First-principles data

Q: What does r²SCAN+rVV10 with HSE06 band edges give for a cubic BP(111)B/rhombohedral MoS<sub>2</sub>(0001) stack?
A: The valence offset (film less substrate) is -0.45 eV and the conduction offset (film less substrate) is 0.09 eV.

Task: estimate the r²SCAN+rVV10 result for Tl<sub>3</sub>Pm<sub>2</sub>HoSe<sub>6</sub> (space group C2/m) (remark: 4f levels left out).
Answer: energy above hull 2 meV/atom, density 7.27 g/cm³ and formation energy with spin-orbit coupling -1.561 eV/atom

Task: estimate the EAM (force field) result for Ti2CuAl (space group P21/m) (-1.2% uniaxial strain along [100]) (remark: doubtful: it relaxed to a cell whose proportions differ from the given one's by over 8%).
Answer: energy relative to the unstrained cell 0.176 meV/atom and uniaxial stress, positive in tension -0.323 GPa

Task: estimate the r²SCAN+rVV10 result for ScInSb2S6 (space group R3m) (+3% biaxial strain in the (0001) plane).
Answer: lattice constant a 3.934 Å, lattice constant c 53.62 Å, density 4.128 g/cm³, mean distance to the nearest neighbour 2.650 Å, shortest distance from Sc to its first shell of neighbours 2.519 Å and longest distance from Sc to its first shell of neighbours 2.809 Å

Q: What does r²SCAN give for Sc<sub>4</sub>Ir<sub>7</sub>Ge<sub>6</sub> (space group Im-3m)?
A: The volume is 15.9 Å³/atom.

Q: What does r²SCAN give for Mg<sub>2</sub>C<sub>3</sub> (space group Pnnm) (-2.4% biaxial strain in the (001) plane)?
A: The lowest optical phonon at the zone centre (negative if imaginary) is 107.5 cm⁻¹, the mean electronic relative permittivity is 5.184 and the long-wavelength refractive index (mean over directions) is 2.277.

Task: estimate the r²SCAN with HSE06 band edges result for Br on S's site in Bi3In4S10 (space group P-1) (site 2i at 0.37 0.52 0.9, in the growth that favours it most).
Answer: formation energy with Fermi level at valence band top (charge +1) -0.51 eV and formation energy with Fermi level at valence band top (charge -1) 2.21 eV

Task: estimate the r²SCAN+U result for TlNp2Br8 (space group P-1).
Answer: mean Bader basin volume (Tl) 32.9 Å³, mean Bader basin volume (Np) 20.5 Å³ and mean Bader basin volume (Br) 33.5 Å³

Task: estimate the AM05 result for Pd3Au2Ga2 (space group C2/m) (-3% uniaxial strain along [001]) (remark: doubtful: the cells may differ in a second way, such as a distortion that only some of them made, so their differences needn't come from the stated change).
Answer: density of states within about 0.2 eV of the Fermi level 0.350 states/eV per atom

Task: estimate the MACE-MPA-0 (machine-learned potential) result for AcBaO2I (space group I4mm, #107).
Answer: volume 28.0 Å³/atom

Q: What does r²SCAN give for La<sub>2</sub>PdPtAu (space group P2<sub>1</sub>/m)?
A: The interband ε2 (0.5 eV) is 56, the interband ε2 (0.75 eV) is 48, the interband ε2 (1 eV) is 32, the interband ε2 (1.25 eV) is 23, the interband ε2 (1.5 eV) is 18 and the interband ε2 (2 eV) is 15.

Q: What does HSE give for BaSrRu<sub>2</sub>O<sub>6</sub> (space group Imm2) (+1.5% uniaxial strain along [001])?
A: The largest spin moment on one atom is 1.417 μB.

Task: estimate the r²SCAN+rVV10 result for NaTlThCl6 (space group P-31c).
Answer: field gradient Vzz (Th) 2.02 ×10²¹ V/m², field gradient's asymmetry (Th) 0.00, quadrupole coupling size (Th) 152 MHz, highest NQR line (Th) 45.6 MHz, field gradient Vzz (Cl) 2.88 ×10²¹ V/m² and field gradient's asymmetry (Cl) 0.76

Task: estimate the r²SCAN result for GeSiC (space group P3m1) (at 6 GPa).
Answer: volume 13.4 Å³/atom

Q: What does r²SCAN+U+rVV10 give for MgCo<sub>2</sub>Mn<sub>4</sub>O<sub>12</sub> (space group C2)?
A: The formation energy is -1.74 eV/atom.

Task: estimate the LDA result for Ti3Nb3Rh4Cu4Al2 (space group Fmm2) (remark: doubtful: it includes the strain energy of another functional's geometry).
Answer: energy of mixing from Ti3Rh2Cu2Al and Nb3Rh2Cu2Al in the Pmm2 structure -5.411 meV/atom

Q: What does r²SCAN+rVV10 give for KCdSb (space group Pnma)?
A: The mean Bader charge (K) is 0.75 e, the mean Bader charge (Cd) is 0.22 e and the mean Bader charge (Sb) is -0.97 e.

Task: estimate the GGA-PBEsol result for fergusonite LaNbO<sub>4</sub> (space group C2/c) (-0.8% uniaxial strain along [001]).
Answer: lowest optical phonon at the zone centre (negative if imaginary) 111.0 cm⁻¹, mean electronic relative permittivity 4.941 and long-wavelength refractive index (mean over directions) 2.223
As measured, unstrained LaNbO4 (C2/c) has a refractive index of 2.105 (at 589 nm, middle principal value).

Task: estimate the r²SCAN result for RbTlMoO<sub>4</sub> (space group P2<sub>1</sub>/m).
Answer: energy above hull 14 meV/atom, cohesive energy 4.79 eV/atom, density 5.26 g/cm³ and formation energy with spin-orbit coupling -1.937 eV/atom

Task: estimate the r²SCAN+rVV10 result for NaLuTe<sub>2</sub> (space group R-3m).
Answer: calculated least direct gap with spin-orbit coupling 2.30 eV

Task: estimate the r²SCAN+rVV10 result for BiAs2S4 (space group P1).
Answer: bulk modulus 24 GPa

Q: What does r²SCAN give for Fe<sub>3</sub>Zn (space group P2/m)?
A: The site moments (Zn) is -0.08 μB.

Q: What does DD-RSH-CAM give for N<sub>Te</sub> in AgZn<sub>2</sub>InTe<sub>4</sub> (space group I-42m)?
A: The transition level above valence band (0/-1) is 0.05 eV and the transition level below conduction band (0/-1) is 1.84 eV.

Task: estimate the r²SCAN result for Ta2Tc (space group I4/mmm).
Answer: mean Bader charge (Ta) 0.53 e and mean Bader charge (Tc) -1.06 e